Computed values

* GdOCl (P4/nmm, #129): r²SCAN cell volume V 104.7 Å³, number of formula units Z 2
* Li2TbIn (Fm-3m, #225): GGA-PBEsol volume of the unit cell (16 atoms) 311.2 Å³, volume per atom 19.45 Å³
* MgCd3O4 (P-43m, #215): GAM unit cell volume 129.0 Å³, number of formula units Z 1
* La2Y3Ni2 (C2/m, #12): r²SCAN cell volume (14 atoms) 381.4 Å³
* Pb3SnS4 (C2/c, #15): GGA-PBEsol cell volume (Z = 4) 804.2 Å³
* CoC2N4H2 (Pnnm, #58): r²SCAN cell volume V 185.2 Å³, number of formula units Z 2
* Pb2Ta2O7 (Cmc21): r²SCAN cell volume V 623.0 Å³, number of formula units Z 4
* CrS (P6_3/mmc, #194): r²SCAN conventional cell volume 63.84 Å³, number of atoms in the cell 4
* SrThPt2 (Pmmn, #59): r²SCAN+rVV10 unit cell volume 201.4 Å³, number of atoms in the cell 8
* Ta2WC2 (P4/nmm): r²SCAN volume of the unit cell (Z = 2) 121.8 Å³
* BaSrHfZrO6 (F-43m, #216): MACE-MPA-0 (machine-learned potential) unit cell volume 592.7 Å³, number of formula units Z 4, volume per atom 14.82 Å³
* Sb2Se (C2/m, #12): GGA-PBEsol cell volume (Z = 8) 725.9 Å³
* CaAu3SnGe (P-6m2, #187): GGA-PBEsol unit cell volume 128.8 Å³, number of formula units Z 1
* FeCoGa (P-3m1, #164): r²SCAN unit cell volume (Z = 2) 71.76 Å³
* TaVO5 (P2_1/m, #11): r²SCAN unit cell volume 180.4 Å³, number of formula units Z 2, volume per atom 12.89 Å³
* Mg2CdZn5O8 (Pm, #6): AM05 unit-cell volume 198.4 Å³, number of formula units Z 1